Computed values

Within MS1, BGa2InP4 (#8) is found to have a volume of the conventional unit cell of 308.0 Å³, a number of formula units Z of 2 and a volume per atom of 19.25 Å³.

As2BaBe (#11) was studied in PBE, where its volume of the conventional unit cell equals 186.5 Å³ and its number of atoms in the cell equals 8.

Within HISS, SnGe7Pb4 (P3m1) is found to have a volume of the conventional unit cell of 347.1 Å³, a number of atoms in the cell of 12 and a volume per atom of 28.93 Å³.

Within r2SCAN+D4, NbS3-I (P-1) is found to have a volume of the conventional unit cell of 309.9 Å³ and a number of atoms in the cell of 16.

Within SCAN, F2S3SnSr2 (#62) is found to have a volume of the conventional unit cell of 663.0 Å³ and a number of formula units Z of 4.

LiMgPtSb (#216) was studied in r2SCAN, where its volume of the conventional unit cell (16 atoms) equals 277.8 Å³.

Within r2SCAN+rVV10, Cl8Sr2Zr (#2) is found to have a volume of the conventional unit cell of 619.3 Å³, a number of atoms in the cell of 22 and a volume per atom of 28.15 Å³.

Within r2SCAN, C2NbTa (#166) is found to have a volume of the conventional unit cell (hexagonal axes) of 134.2 Å³, a number of formula units Z of 3 and a volume per atom of 11.18 Å³.